First-principles data

YAlO3(001)/RuO2(100) | r²SCAN+rVV10 (remark: an idealized interface; this method failed its lab check) | frozen-ion inverse interfacial capacitance: 1.1 m²/F | additional equivalent oxide thickness (EOT) with clamped ions: 0.4 Å
rhombohedral Ga2O3(0001)/Ti(0001), which rearranged | r²SCAN+rVV10 (remark: carriers leaked into the film; an idealized interface; this method failed its lab check) | frozen-ion inverse interfacial capacitance: -0.1 m²/F | additional equivalent oxide thickness (EOT) with clamped ions: 0.0 Å